formula, symmetry, theory, result
MgGeN2, I-42d, DFT (LDA), unit cell volume 184.6 Å³; number of atoms in the cell 16
NaMgP, Pnma, DFT-r2SCAN, unit cell volume 239.3 Å³; number of atoms in the cell 12
Au4GaSn5, #71, DFT-r2SCAN, unit cell volume (20 atoms) 494.8 Å³
LuScFe3Co, #186, DFT-r2SCAN, unit cell volume (12 atoms) 180.7 Å³
ReCl3, #166, r2SCAN+rVV10, "unit cell volume (hexagonal axes, Z = 18) 1835 Å³"
LiTiPdIn, #216, DFT-r2SCAN, unit cell volume 253.8 Å³; number of atoms in the cell 16
Sr2Ni5Cd5, #187, DFT-PBE, unit cell volume (12 atoms) 240.3 Å³
Sr3PbF8, Pm-3m, BLYP, unit cell volume (12 atoms) 210.3 Å³; volume per atom 17.53 Å³
BaCu, #166, DFT-PBEsol, unit cell volume (hexagonal axes) 401.7 Å³; number of atoms in the cell 12; volume per atom 33.48 Å³
InGaAs2, P3m1, DFT-PBEsol, unit cell volume 102.1 Å³; number of formula units Z 1
Cu2GaAlSe4, #82, DFT-PBE, unit cell volume 359.8 Å³; number of atoms in the cell 16
Cd4SSe3, Pmn21, Hartree-Fock, unit cell volume 484.5 Å³; number of formula units Z 2
PbI2, #36, BEEF-vdW, unit cell volume (Z = 4) 577.1 Å³
Cs2AgCl7, I4/mmm, TM, unit cell volume 592.1 Å³; number of formula units Z 2; volume per atom 29.60 Å³
CdHg2Se3, Cmc21, AM05, unit cell volume 686.9 Å³; number of formula units Z 4
CuAlS2, #21, DFT-r2SCAN, unit cell volume 448.3 Å³; number of formula units Z 6